Computed values

r2SCANh predicts that BaSm2Ti4O12 (No. 6) has a cell volume of 2073 Å³ and a number of formula units Z of 9. r2SCAN meta-GGA gives TiCu2P2 (No. 164) a cell volume of 71.20 Å³ and a number of formula units Z of 1. DFT (PBEsol) gives Ge3N2 (R-3m) a unit cell volume (hexagonal axes) of 186.2 Å³ and a number of atoms in the cell of 15. r2SCAN+rVV10 predicts that K2ZrS4 (No. 61) has a volume of the conventional unit cell (Z = 8) of 1443 Å³ and a volume per atom of 25.77 Å³. r2SCAN meta-GGA gives LaCuSb (No. 194) a unit cell volume of 148.9 Å³ and a number of formula units Z of 2. r2SCAN+rVV10 predicts that LiTl2BiBr6 (P21/c) has a unit-cell volume of 620.4 Å³ and a number of atoms in the cell of 20. TM predicts that MoCo2Cu (No. 139) has a conventional cell volume (Z = 2) of 92.90 Å³. PET-OMAD-S (machine-learned potential) predicts that potassium chloride has a unit cell volume of 243.2 Å³ and a number of formula units Z of 4. DFT (PBEsol) predicts that Ag2VCl5Br (No. 107) has a conventional cell volume of 518.4 Å³, a number of atoms in the cell of 18 and a volume per atom of 28.80 Å³. HSE06 hybrid DFT predicts that MgSn2Sb2 (No. 36) has a cell volume V (20 atoms) of 574.4 Å³. r2SCAN meta-GGA predicts that hexagonal LaH3O3 (P63/m) has a unit cell volume of 142.8 Å³ and a number of atoms in the cell of 14. SCAN gives cerium phosphate (No. 14) a unit cell volume (24 atoms) of 300.0 Å³. DFT (PBE) predicts that InSbS2 (No. 166) has a unit-cell volume (hexagonal axes) of 306.3 Å³ and a number of atoms in the cell of 12. DFT (PBEsol) gives Re2SiGe (P21) a volume of the conventional unit cell of 112.1 Å³ and a number of formula units Z of 2. rev-vdW-DF2 predicts that ReMoS4 (P-6m2) has a unit cell volume of 105.6 Å³ and a number of atoms in the cell of 6. r2SCAN+U gives KBa2NpO5 (Immm) a cell volume V (18 atoms) of 353.0 Å³.